Simulation summary

DFT-r2SCAN run on CoCrGe (P6_3/mmc) finished: rigidity modulus = 64.4 GPa, elastic modulus = 171 GPa, Poisson's ratio ν = 0.33, ρ = 8.14 g/cc, incompressibility K = 161 GPa, universal anisotropic index = 0.98
r2SCAN+rVV10 run on AuLa3GeSe7 (P6_3) finished: rigidity modulus = 30.6 GPa, elastic modulus = 78.4 GPa, Poisson's ratio ν = 0.28, ρ = 6.62 g/cc, incompressibility K = 59.5 GPa, universal anisotropic index = 0.01
r2SCAN+rVV10 run on SrHfB2O6 (R-3) finished: rigidity modulus = 52 GPa, elastic modulus = 135 GPa
DFT-r2SCAN run on Cr2AgSe4 (Fd-3m) finished: rigidity modulus = 16 GPa, elastic modulus = 45 GPa
DFT-r2SCAN run on Ba2Sr3Al9 (R-3m) finished: rigidity modulus = 31.6 GPa, elastic modulus = 75.9 GPa, Poisson's ratio ν = 0.20, ρ = 3.51 g/cc, incompressibility K = 42.5 GPa, universal anisotropic index = 0.28
r2SCAN+U run on CoRbF4 (P-1) finished: rigidity modulus = 9.8 GPa, elastic modulus = 25.9 GPa, Poisson's ratio ν = 0.33, ρ = 3.81 g/cc, incompressibility K = 22.5 GPa, universal anisotropic index = 2.7
DFT-r2SCAN run on CoMn4Hf5 (P4/mmm) finished: rigidity modulus = 59.4 GPa, elastic modulus = 154 GPa, Poisson's ratio ν = 0.29, ρ = 11.7 g/cc, incompressibility K = 123 GPa, universal anisotropic index = 0.31
DFT-r2SCAN run on Ti2VAl (Fm-3m) finished: rigidity modulus = 62.3 GPa, elastic modulus = 159 GPa, Poisson's ratio ν = 0.28, ρ = 4.51 g/cc, incompressibility K = 120 GPa, universal anisotropic index = 1.1
DFT-r2SCAN run on calcio-olivine (Ca2SiO4) finished: rigidity modulus = 53 GPa, elastic modulus = 135 GPa; vs expt.: Ca2SiO4 (phase not stated): Young's modulus 140 GPa
DFT-r2SCAN run on MoCoAs (Pnma) finished: rigidity modulus = 98 GPa, elastic modulus = 254 GPa
DFT-r2SCAN run on InBa2Ge (P2_1/m) finished: rigidity modulus = 17.6 GPa, elastic modulus = 43.6 GPa, Poisson's ratio ν = 0.24, ρ = 5.12 g/cc, incompressibility K = 27.7 GPa, universal anisotropic index = 0.45
DFT-r2SCAN run on Cu2Ga3AsSe2S2 (I-4m2) finished: rigidity modulus = 37 GPa, elastic modulus = 96 GPa
DFT-r2SCAN run on Mn2CoAl3 (P4/mmm) finished: rigidity modulus = 94.8 GPa, elastic modulus = 216 GPa, Poisson's ratio ν = 0.14, ρ = 5.32 g/cc, incompressibility K = 100 GPa, universal anisotropic index = 0.89
DFT-r2SCAN run on Al5La4Sr (P4/mmm) finished: rigidity modulus = 26.9 GPa, elastic modulus = 67.5 GPa, Poisson's ratio ν = 0.25, ρ = 4.56 g/cc, incompressibility K = 45.6 GPa, universal anisotropic index = 3.0
DFT-r2SCAN run on Zn2IrLa2 (C2/m) finished: rigidity modulus = 20.7 GPa, elastic modulus = 55.9 GPa, Poisson's ratio ν = 0.35, ρ = 8.39 g/cc, incompressibility K = 61.4 GPa, universal anisotropic index = 0.57
DFT-r2SCAN run on InPt2CaGe (P4/nmm) finished: rigidity modulus = 20.3 GPa, elastic modulus = 57.3 GPa, Poisson's ratio ν = 0.41, ρ = 10.2 g/cc, incompressibility K = 99.8 GPa, universal anisotropic index = 1.7